We ran WC on 21R-zinc(II) sulfide (starting from R3m structure 1) and found that its calculated smallest direct gap is 2.021 eV. As measured, ZnS (sphalerite, F-43m) has a band gap of 3.6 eV (at Γ).
When a sheet of SnF4 [I4/mmm] (1 layer) is calculated with r²SCAN+D3(BJ), the calculated smallest direct gap is 5.105 eV.